When BaPdRhO6 [P312] is calculated with r2SCAN, the Neel temperature is 79 K, the magnetic ordering temperature in the mean-field approximation is 102 K, the Curie-Weiss temperature θ_CW is 52 K, the magnon bandwidth is 24 meV, the spin-wave velocity along the fastest direction is 4.9 km s⁻¹ and the magnon velocity (minimum) is 3.8 km s⁻¹.
We ran r2SCAN on Nb2Co2Pt [No. 127] (remark: The state that began with all its spins parallel has moments of quite other sizes, and lies 11 meV per spin above this order in r2SCAN, which is far less than in the model. So its spins don't follow the model, and none of these values can be relied on) and found that its Neel temperature is 158 K, its magnetic ordering temperature in the mean-field approximation is 237 K, its Curie-Weiss temperature θ_CW is 88 K, its magnon bandwidth is 264 meV and its spin-wave velocity along the fastest direction is 59 km s⁻¹.
When YScCr2O6 [No. 146] is calculated with r2SCAN+U, the Neel temperature is 34 K, the magnetic ordering temperature in the mean-field approximation is 60 K, the Curie-Weiss temperature θ_CW is -53 K, the magnon bandwidth is 11 meV, the spin-wave velocity along the fastest direction is 3.3 km s⁻¹ and the magnon velocity (minimum) is 1.5 km s⁻¹.
We ran r2SCAN+U on BaCoNb2O8 [No. 2] and found that its Neel temperature is 2.9 K, its magnetic ordering temperature in the mean-field approximation is 5.7 K, its Curie-Weiss temperature θ_CW is 3.0 K, its magnon bandwidth is 5.2 meV, its spin-wave velocity along the fastest direction is 1.1 km s⁻¹ and its magnon velocity (minimum) is 0.15 km s⁻¹.
When Gd2CdS4 [Fd-3m] is calculated with r2SCAN+rVV10, the Neel temperature is 0.52 K, the magnetic ordering temperature in the mean-field approximation is 4.2 K, the Curie-Weiss temperature θ_CW is -13 K and the magnon bandwidth is 0.59 meV.
When Co2V2O5(SeO3)2 [No. 11] is calculated with r2SCAN+U, the Neel temperature is 8.7 K, the magnetic ordering temperature in the mean-field approximation is 17 K, the Curie-Weiss temperature θ_CW is -10 K, the magnon bandwidth is 3.8 meV and the spin-wave velocity along the fastest direction is 1.3 km s⁻¹.
When RbLuMnS3 [No. 63] is calculated with r2SCAN, the Neel temperature is 135 K, the magnetic ordering temperature in the mean-field approximation is 330 K, the Curie-Weiss temperature θ_CW is -427 K, the magnon bandwidth is 41 meV, the spin-wave velocity along the fastest direction is 24 km s⁻¹ and the magnon velocity (minimum) is 0.71 km s⁻¹.
We ran r2SCAN on ZrTiSe3 [No. 12] and found that its Neel temperature is 158 K, its magnetic ordering temperature in the mean-field approximation is 216 K and its magnon bandwidth is 118 meV.
We ran r2SCAN+U on LiCoMnO4 [No. 74] and found that its Neel temperature is 12 K, its magnetic ordering temperature in the mean-field approximation is 30 K, its Curie-Weiss temperature θ_CW is 18 K, its magnon bandwidth is 13 meV, its spin-wave velocity along the fastest direction is 0.62 km s⁻¹ and its magnon velocity (minimum) is 0.49 km s⁻¹.
When Pb2CrCl6 [No. 14] is calculated with r2SCAN+U+rVV10, the Neel temperature is 3.0 K, the magnetic ordering temperature in the mean-field approximation is 4.0 K, the Curie-Weiss temperature θ_CW is -0.32 K, the magnon bandwidth is 0.75 meV, the spin-wave velocity along the fastest direction is 0.37 km s⁻¹ and the magnon velocity (minimum) is 0.14 km s⁻¹.
When PbFeO(BO3) [No. 62] is calculated with r2SCAN+U, the Neel temperature is 106 K, the magnetic ordering temperature in the mean-field approximation is 156 K, the Curie-Weiss temperature θ_CW is -163 K, the magnon bandwidth is 16 meV, the spin-wave velocity along the fastest direction is 7.3 km s⁻¹ and the magnon velocity (minimum) is 5.5 km s⁻¹.
We ran r2SCAN on FePdAl2 [No. 123] and found that its Neel temperature is 639 K, its magnetic ordering temperature in the mean-field approximation is 981 K, its Curie-Weiss temperature θ_CW is -1200 K, its magnon bandwidth is 487 meV and its spin-wave velocity along the fastest direction is 190 km s⁻¹.
We ran r2SCAN+rVV10 on KRuCl6 [No. 148] and found that its Neel temperature is 99 K, its magnetic ordering temperature in the mean-field approximation is 139 K, its Curie-Weiss temperature θ_CW is -149 K, its magnon bandwidth is 24 meV, its spin-wave velocity along the fastest direction is 14 km s⁻¹ and its magnon velocity (minimum) is 9.6 km s⁻¹.
We ran r2SCAN on chromium phosphorus tetrasulfide [No. 12] and found that its Neel temperature is 104 K, its magnetic ordering temperature in the mean-field approximation is 248 K, its Curie-Weiss temperature θ_CW is -271 K, its magnon bandwidth is 49 meV and its spin-wave velocity along the fastest direction is 30 km s⁻¹. Experimentally, CrPS4 (C2) has a Néel temperature of 36 K.
We ran r2SCAN+U on MgNi2WO6 [No. 146] and found that its Neel temperature is 23 K, its magnetic ordering temperature in the mean-field approximation is 40 K, its Curie-Weiss temperature θ_CW is -50 K, its magnon bandwidth is 12 meV, its spin-wave velocity along the fastest direction is 0.90 km s⁻¹ and its magnon velocity (minimum) is 0.29 km s⁻¹.
We ran r2SCAN on CaRuO4 [Pbcn] and found that its Neel temperature is 43 K, its magnetic ordering temperature in the mean-field approximation is 84 K, its Curie-Weiss temperature θ_CW is -145 K, its magnon bandwidth is 28 meV, its spin-wave velocity along the fastest direction is 13 km s⁻¹ and its magnon velocity (minimum) is 2.5 km s⁻¹.